According to GGA-PBEsol, Ti3SnC (P4/mbm) has a volume of the conventional unit cell (10 atoms) of 147.8 Å³. According to PET-OMAD-S (machine-learned potential), AlIn2B3P3Sb3 (P31m) has a volume of the conventional unit cell of 247.4 Å³, a number of atoms in the cell of 12 and a volume per atom of 20.61 Å³.